DFT results

LDA predicts that GeO8Zr3 (space group P-43m) (remark: doubtful) has a reciprocal of the direction-averaged inverse hole effective mass of 2.679 m₀.

r²SCAN gives Ir2O12S3 (space group R-3) an ab-plane effective electron mass of 4.3 m₀ and a c-axis electron effective mass of 4.5 m₀.